Simulation summary

At the PBEsol+DMFT level, tetragonal PtNi2Al3 in P4/mmm shows an electronic specific heat coefficient Cel/T of 5.640 mJ/(mol K²).

At the PBEsol+DMFT level, cubic RuAgZn2 in Fm-3m shows an electronic specific heat coefficient Cel/T of 3.064 mJ/(mol K²).

At the PBEsol+DMFT level, trigonal MgLaNi2Ge2 in P-3m1 shows an electronic specific heat coefficient Cel/T of 10.656 mJ/(mol K²).

According to PBEsol+DMFT, MnP-type VS has an electronic specific heat coefficient Cel/T of 7.684 mJ/(mol K²).

According to PBEsol+DMFT, tetragonal TiTa7 in P4/mmm has an electronic specific heat coefficient Cel/T of 31.064 mJ/(mol K²).

At the PBEsol+DMFT level, orthorhombic HfTaNbC3 in Imm2 shows an electronic specific heat coefficient Cel/T of 4.284 mJ/(mol K²).

According to PBEsol+DMFT, a sheet of MnCoS2 in P-4m2 (1 layer) has an electronic specific heat coefficient Cel/T of 12.448 mJ/(mol K²).

At the PBEsol+DMFT level, tetragonal MnFeAuAl3 in I4/mmm shows an electronic specific heat coefficient Cel/T of 43.902 mJ/(mol K²).

According to PBEsol+DMFT, Lu3Ru2Al in P4/mmm (-3.6% biaxial strain in the (001) plane, other dimensions held) has an electronic specific heat coefficient Cel/T of 6.840 mJ/(mol K²).

At the PBEsol+DMFT level, LuPt2Ni in P4/mmm shows an electronic specific heat coefficient Cel/T of 18.512 mJ/(mol K²).

According to PBEsol+DMFT, tetragonal Hf4ZrCo5 in P4/mmm has an electronic specific heat coefficient Cel/T of 48.34 mJ/(mol K²).

According to PBEsol+DMFT, NbRe4 in I4/mmm has an electronic specific heat coefficient Cel/T of 10.825 mJ/(mol K²). Experiment gives Nb0.2Re0.8 (alloy, α-Mn type, I-43m) a Sommerfeld coefficient of 5 mJ/(mol K²).